## K2GeAs2 in Ibam
r²SCAN results
unit cell volume: 617.6 Å³
number of atoms in the cell: 20

## scheelite-type RbReO4
PBEsol results
unit cell volume (Z = 4): 449.2 Å³

## Cu3SbSe3 in R-3
r²SCAN results
unit cell volume (hexagonal axes, 42 atoms): 910.6 Å³

## lanthanum palladium selenide (LaPd3Se4) in Pm-3n
r²SCAN results
unit cell volume: 354.7 Å³
number of atoms in the cell: 16
volume per atom: 22.17 Å³